{"formula": "dhcp palladium", "sg": "P6_3/mmc", "xc": "r²SCAN", "palladium 4d density of states at the Fermi energy per eV per palladium atom": 1.23}
{"formula": "LaI2Cl", "sg": "Cmcm", "xc": "r2SCAN+rVV10 shifted to the HSE06 gap", "refractive index na at 589 nm": 2.20, "refractive index along the b axis at 589 nm": 2.10, "RI at 589 nm (along c)": 2.28}
{"formula": "amorphous Sb40P9Se51", "xc": "r2SCAN+rVV10", "remark": "a learned potential made the glass; this method failed its lab check; its conductivities tend to be low", "κAF at 300 K [W/mK]": 0.175, "thermal diffusivity (300 K) [mm²/s]": 0.132}
{"formula": "Na4Ga3Ge3O12Br", "sg": "P-43n", "xc": "r²SCAN", "avg. on-site spring constant k of Na [N/m]": 55, "avg. on-site spring constant k of Ga [N/m]": 393, "avg. on-site spring constant k of Ge [N/m]": 611, "avg. on-site spring constant k of O [N/m]": 279, "avg. on-site spring constant k of Br [N/m]": 39}
{"formula": "SrAg6As2", "sg": "P4/mmm", "case": "at p = 12 GPa", "xc": "PBEsol", "average volume per atom [A^3/atom]": 17}
{"formula": "TiO2(112) (I4_1/amd) with a monoclinic Ni3Sn4(100) overlayer", "xc": "r2SCAN+rVV10 with HSE06 band edges", "remark": "this method failed a lab check: a barrier's change between two metals on one substrate", "electron barrier height [eV]": 0.245, "hole barrier height [eV]": 3.35}
{"formula": "HfSiO4", "sg": "I41/amd", "case": "F on O's site", "xc": "HSE06", "remark": "shallow levels aren't counted", "max. stable charge state [e]": 1}
{"formula": "Ag2HgSiTe4", "sg": "I-42m", "case": "at 300 K", "xc": "r2SCAN+rVV10", "intragrain lattice thermal conductivity along a for a grain size of 100 nm [W/mK]": 0.41, "κL ∥ b (within one 100 nm grain) [W/mK]": 0.41, "κL along c in a single 100 nm grain [W/mK]": 0.33}
{"formula": "Li4MoO5", "sg": "P-1", "xc": "r²SCAN", "root mean square displacement (RMSD) of O along the crystallographic a axis at 298 K [angstrom]": 0.078, "RMS atomic displacement (O, b axis, 298 K) [angstrom]": 0.084, "r.m.s. amplitude of thermal vibration of O along the c-axis at T = 298 K [angstrom]": 0.079}
{"formula": "Al6P5As", "sg": "P-4m2", "xc": "SCAN+rVV10", "average volume per atom [A^3/atom]": 21}
{"formula": "orthorhombic Pd3S(001)/hexagonal Ti2AlN(0001) interface, lattice match 3", "xc": "r2SCAN+rVV10", "work per unit area to separate the interface into two free surfaces [J m-2]": 4.45, "d_min (film–substrate) [angstrom]": 2.42, "work function of Pd3S minus that of Ti2AlN [eV]": 0.0944}
{"formula": "C17H14O4", "sg": "P-1", "xc": "r2SCAN+rVV10", "C–H nearest-neighbor distance [angstrom]": 1.08, "C–O nearest-neighbor distance [angstrom]": 1.24, "nearest-neighbour spacing d(C–C) [angstrom]": 1.35}